DFT results

1. AcMgAgP2 (space group P3m1): DFT (r2SCAN) bulk elastic modulus 72 GPa
2. Ni7Ge (space group P-6m2): DFT (r2SCAN) net spin moment 0.47 μB per atom
3. a-Si0.95Al0.05O1.05N0.62: r2SCAN+rVV10 (remark: a learned potential made the glass) electronic dielectric constant ε_el 2.77, static dielectric constant (electronic + ionic) 5.33
4. CuHfSnS3 (space group Pmma): r2SCAN+rVV10 mean atomic volume 21.1 Å³/atom